Calculated properties

Within SevenNet-l3i5 (machine-learned potential), antiperovskite Sr$_3$SnO [Pm$\bar{3}$m, No. 221] is found to have a polycrystalline longitudinal sound velocity of 3.605 km/s, an isotropic aggregate V$_S$ of 2.023 km/s and an elastic Debye temperature θ$_D$ of 221.2 K.